Calculated properties

We ran PBEsol on CuAl3 [Pm-3m] and found that its volume is 14.8 A^3/atom.

We ran r2SCAN with HSE06 band edges on a lithium dopant on a magnesium site (Li_Mg) in Mg2GaPN4 [Pmn21] (in the growth that favours it most) (remark: further charges may be stable) and found that its formation energy at the VBM for charge state 0 is 1.75 eV and its formation energy at the VBM for charge state -1 is 2.75 eV.

We ran PBEsol on the (11-20) surface of Ba4PdCuZn2 [P-6m2] (4.5 Å film) and found that its specific surface energy is 0.52 J m⁻².

We ran r2SCAN+rVV10 on Sc3Pt2 [P-3m1] and found that its spin polarization of the current (negative for minority spin) is 0.00 %, its RMS Fermi velocity vF,rms is 4.98 10⁵ m/s, its minimum plasma energy ħω_p over all directions is 3.84 eV, its ρλ product is 16.4 10⁻¹⁶ Ω m², its resistivity × electron MFP, best axis is 15.1 10⁻¹⁶ Ω m² and its worst-axis ρλ product is 17.1 10⁻¹⁶ Ω m².

We ran r2SCAN on MgTaIrZn [F-43m] and found that its cell parameter a is 6.286 Å, its density is 12.38 g cm⁻³, its mean NN distance is 2.722 Å and its minimum distance between any two atoms is 2.722 Å.

We ran DD-RSH-CAM on a tungsten dopant on a tantalum site (W_Ta) in GeTa2O6 [Cc] (site 4a at 0.33 0.25 0.03) and found that its ε(0/+1) − Ev is 2.11 eV, its donor ionization energy (0/+1) is 1.74 eV, its acceptor ionization energy (-1/0) is 2.72 eV and its Ec − ε(-1/0) is 1.13 eV.

We ran r2SCAN on Al3Si [Pm-3m] and found that its B0 is 89 GPa.

When SrVHTeO6 [P21/c] (at 300 K) is calculated with r2SCAN, the ω at 50% κph accumulation is 43 1/cm and the ω at 90% κph accumulation is 205 1/cm.

We ran PET-OMat-S (machine-learned potential) on W3Si5C8 [P3m1] and found that its E_form is 0.16 eV/atom.

We ran r2SCAN on Sc3PdPt2In3(11-20) surface [P-62m] (terminated by In over 2 Sc and, on the other side, terminated by 2 In over PdPt2) and found that its averaged surface energy E_surf is 1.50 J m⁻² and its mean direction-averaged surface stress (tensile positive) is 1.5 N/m.

We ran r2SCAN on AgPdO3 [Cmmm] and found that its unscreened free-electron (Drude) plasma energy is 1.75 eV, its lowest bare plasma energy over all polarisations is 1.36 eV, its lowest plasmon frequency is 8.78 eV, its total solar absorptance of an opaque surface is 59 %, its daylight transmittance of a 10 nm film is 32 % and its hyperbolic window width is 0.11 eV.

When ZrV4W [F-43m] (at 9 GPa) is calculated with optB88-vdW, the volume is 14.6 A^3/atom.

We ran r2SCAN on Mg2AgAu5 [Pbam] and found that its Ag 4d orbital occupancy per atom is 9.9, its barycentre of the filled part of the Ag 4d band referenced to the Fermi energy is -5.07 eV, its Au 5d orbital occupancy per atom is 9.8 and its barycentre of the filled part of the Au 5d band referenced to the Fermi energy is -4.82 eV.

When a magnesium dopant on a gallium site (Mg_Ga) in GaPSeS3 [P1] is calculated with r2SCAN with HSE06 band edges (remark: further charges may be stable), the number of unpaired electrons in the 0 charge state is 1 and the number of unpaired electrons in the -1 charge state is 0.00.

We ran r2SCAN on CaPd3Sb [Imma] and found that its small-sphere absorption in water over the 400–700 nm range is 21 μm²/μm³ and its small-sphere absorption in water over the 700–1350 nm range is 5.1 μm²/μm³.

We ran r2SCAN+rVV10 on PbCdGe2Cl8 [P-1] and found that its calculated minimum vertical band gap in the presence of SOC is 3.15 eV.